{"formula": "spinel Ni2GeO4", "case": "XPS Ni 2p signal, reference: NiAl, in space group 221", "xc": "r²SCAN", "initial-state shift [eV]": -0.71}